Simulation summary

When N1 O1 P1 Th2 (No. 156) is calculated with DFT-r2SCAN, the heat capacity C_v at 50 K is 24.5 J/(mol K), the heat capacity C_v at 100 K is 56.5 J/(mol K), the heat capacity C_v at 200 K is 93.0 J/(mol K), the heat capacity C_v at 298 K is 107.5 J/(mol K), the heat capacity C_v at 600 K is 120.0 J/(mol K) and the heat capacity C_v at 1000 K is 123.0 J/(mol K).

We ran DFT-r2SCAN on Co2 La6 Sn1 (No. 71) and found that its energy above the convex hull is 54 meV/atom, its cohesive energy is 4.27 eV per atom, its density of states at the Fermi level is 0.50 per eV per atom, its γ_bare is 10.62 mJ/(mol K²), its D_calc is 6.75 g cm⁻³ and its formation energy E_f calculated with spin–orbit coupling (SOC) is -0.242 eV per atom.

We ran DFT-PBEsol on rock-salt SnSe (Fm-3m) and found that its mean linear expansion coefficient α at room temperature is 20.22 ×10⁻⁶ K⁻¹, its Gruneisen gamma at room temperature is 2.322, its molar heat capacity at constant pressure and 300 K is 51.06 J/(mol K) and its S(298.15 K) is 93.80 J/(mol K). In the lab, SnSe (Pnma) shows a heat capacity of 50.6 J/(mol K) (298.15 K) and a standard entropy of 86.2 J/(mol K) (298 K).

When TiTa5Ir2 (P-4m2) is calculated with DFT-r2SCAN, the energy above the convex hull is 0.0 meV/atom, the cohesive energy is 7.91 eV per atom, the density of states at the Fermi level is 0.51 per eV per atom, the γ_bare is 9.60 mJ/(mol K²), the D_calc is 16.6 g cm⁻³ and the formation energy E_f calculated with spin–orbit coupling (SOC) is -0.590 eV per atom.